Calculated properties

* YTeBr (space group P4/nmm, No. 129): vdW-DF2 shear modulus (Hill average) 18.51 GPa, Young's modulus (Hill average) 49.43 GPa, elastic constant C11 67.19 GPa, elastic constant C12 44.56 GPa, elastic constant C13 31.35 GPa
* InAuSr4 (space group Pnma, No. 62): r²SCAN magnetisation 0.030 T, spin polarisation at Fermi level -4 %
* Cs6U5O28As4 (space group P-1, No. 2): r²SCAN bulk over shear modulus 2.12, longitudinal sound speed 3.23 km/s, transverse sound speed 1.74 km/s, mean sound speed 1.94 km/s, Debye temperature 217 K, minimum lattice thermal conductivity 0.52 W/(m K)
* BiSc4SbSe2 (space group P2/m, No. 10): r²SCAN formation energy -1.37 eV per atom
* BN (space group F-43m): GGA-PBEsol longitudinal speed of sound in a polycrystal 16.06 km/s, transverse speed of sound in a polycrystal 10.52 km/s, elastic Debye temperature 1902 K; vs measured: longitudinal speed of sound = 16000 m/s, or 16 km/s (zinc blende, orientational average, inelastic X-ray scattering), transverse speed of sound = 11200 m/s (zinc blende, orientational average, inelastic X-ray scattering), Debye temperature = 1700 K (zincblende, derived from infrared spectrum, infrared spectroscopy)
* Sn2CoMg6 (space group P-62m, No. 189): r²SCAN nearest neighbours (Mg–Co) 2.62 Å, nearest neighbours (Mg–Sn) 3.06 Å
* LTT NiLa2O4 (1 0 0), top layer half a plane of O, then O, from the bulk band edges: HSE surface electron affinity 2.17 eV
* Sn6Ir4Sr (space group I-42m, No. 121): r²SCAN calculated band gap with spin-orbit coupling 0.00 eV
* CuCo2Ti3 (space group P4/mmm, No. 123): GGA-PBEsol formation energy -0.30 eV per atom
* V2Ni3S8 (space group Pbam, No. 55): r²SCAN+SOC valence spin splitting 0.00 meV, valence spin splitting coefficient α 0.00 eV Å, conduction spin splitting 0.00 meV, conduction spin splitting coefficient α 0.00 eV Å
* PdGa2O5 (space group Pnnm): r²SCAN calculated least direct gap 1.02 eV
* Cd[B(OH)4]2·2H2O (space group P2/c, No. 13): HSE calculated least direct gap 6.50 eV, calculated band gap with spin-orbit coupling 6.50 eV